When double perovskite La₂NiRuO₆ is calculated with r2SCAN+U, the mean local plus induced spin moment per Ni atom is 2 μ_B and the mean local plus induced spin moment per Ru atom is 2 μ_B.

We ran r2SCAN+U+rVV10 on KAgCo2Cl6 (C2/c) and found that its mean local plus induced spin moment per Co atom is 3 μ_B.

We ran DFT-r2SCAN on CaTaNb₂O₈ (Cmmm, orthorhombic) and found that its mean local plus induced spin moment per Nb atom is 0.50 μ_B.

We ran r2SCAN+U on EuGa2 (Imma) and found that its mean local plus induced spin moment per Eu atom is 7.09 μ_B.

We ran DFT-r2SCAN on KAgInF6 (C2) and found that its mean local plus induced spin moment per Ag atom is 1 μ_B.

When RbVP₂S₇ (C2, monoclinic) is calculated with r2SCAN+rVV10, the mean local plus induced spin moment per V atom is 2 μ_B.

We ran DFT-r2SCAN on Ca₂Rh₂O₇ (Fd3̄m, cubic) and found that its mean local plus induced spin moment per Rh atom is 2 μ_B.

We ran r2SCAN+U on Li2Fe(HPO4)(PO4) (P21) and found that its mean local plus induced spin moment per Fe atom is 5 μ_B.

When La₂Mn₂Si₂C (C2/m, monoclinic) is calculated with DFT-r2SCAN (remark: With all its spins parallel, the crystal lies 143 meV per spin above this order in r2SCAN, which is far more than in the model. So its spins don't follow the model, and none of these values can be relied on), the mean local plus induced spin moment per Mn atom is 2.58 μ_B.

We ran DFT-r2SCAN on Y₃Co₂Zn₄ (C2/m, monoclinic) and found that its mean local plus induced spin moment per Co atom is 1.06 μ_B.

We ran DFT-r2SCAN on CaMg₆MnO₈ (P4/mmm, tetragonal) and found that its mean local plus induced spin moment per Mn atom is 4.93 μ_B.

We ran DFT-r2SCAN on SrCoHf₂N₄ (Cmcm, orthorhombic) and found that its mean local plus induced spin moment per Co atom is 2.54 μ_B.

When NiPdO₃ (C2/c, monoclinic) is calculated with r2SCAN+U, the mean local plus induced spin moment per Ni atom is 2 μ_B.

We ran r2SCAN+U on La₂EuS₄ (I4̄2d, tetragonal) and found that its mean local plus induced spin moment per Eu atom is 6.97 μ_B.

When Ca₂CoPdO₅ (Cmc2₁, orthorhombic) is calculated with DFT-r2SCAN, the mean local plus induced spin moment per Co atom is 2.88 μ_B.

We ran r2SCAN+U on Lu₂NiGeO₆ (R3̄, rhombohedral) and found that its mean local plus induced spin moment per Ni atom is 2 μ_B.

We ran r2SCAN+U on Ag₂NiF₄ (Pbam, orthorhombic) and found that its mean local plus induced spin moment per Ni atom is 2 μ_B.

We ran r2SCAN+rVV10 on TcI₂Cl₂ (Immm, orthorhombic) and found that its mean local plus induced spin moment per Tc atom is 2 μ_B.

We ran DFT-r2SCAN on VFeZn₂ (I4/mmm, tetragonal) and found that its mean local plus induced spin moment per V atom is 1.48 μ_B and its mean local plus induced spin moment per Fe atom is 2.42 μ_B.

When PbGd₂F₈ (C2/m, monoclinic) is calculated with DFT-r2SCAN, the mean local plus induced spin moment per Gd atom is 7 μ_B.

When BaInCr₂O₈ (P3̄, trigonal) is calculated with DFT-r2SCAN, the mean local plus induced spin moment per Cr atom is 0.50 μ_B.

When EuCoP₂O₇ (P1̄, triclinic) is calculated with r2SCAN+U, the mean local plus induced spin moment per Eu atom is 6.99 μ_B and the mean local plus induced spin moment per Co atom is 2.99 μ_B.

When NiOBr (P4/nmm) is calculated with DFT-r2SCAN, the mean local plus induced spin moment per Ni atom is 1.81 μ_B.

When Nb₂FePd (P4/mmm, tetragonal) is calculated with DFT-r2SCAN, the mean local plus induced spin moment per Fe atom is 1.47 μ_B.

We ran r2SCAN+U on melilite-type Sr₂MnGe₂O₇ and found that its mean local plus induced spin moment per Mn atom is 5 μ_B.

When RaCr(AsO4)2 (C2/m) is calculated with r2SCAN+U, the mean local plus induced spin moment per Cr atom is 2 μ_B.

When Ca₂Fe₂O₇ (Fd3̄m, cubic) is calculated with DFT-r2SCAN, the mean local plus induced spin moment per Fe atom is 2.98 μ_B.

When PdGeRuO₆ (P4₂nm, tetragonal) is calculated with DFT-r2SCAN, the mean local plus induced spin moment per Ru atom is 2 μ_B.

When Gd4CrOS6 (Cc) is calculated with DFT-r2SCAN, the mean local plus induced spin moment per Cr atom is 4 μ_B.

We ran DFT-r2SCAN on La₂Co₂Ga₂C (C2/m, monoclinic) (remark: The state that began with all its spins parallel has lost its moments, and lies 25 meV per spin above this order in r2SCAN, which is far less than parallel spins do in the model. So its spins don't follow the model, and none of these values can be relied on) and found that its mean local plus induced spin moment per Co atom is 0.72 μ_B.

When RbMnHP₃O₁₀ (C2/c, monoclinic) is calculated with r2SCAN+U, the mean local plus induced spin moment per Mn atom is 4 μ_B.

We ran r2SCAN+U on SrFe(AsO₄)₂ (C2/m, monoclinic) and found that its mean local plus induced spin moment per Fe atom is 4 μ_B.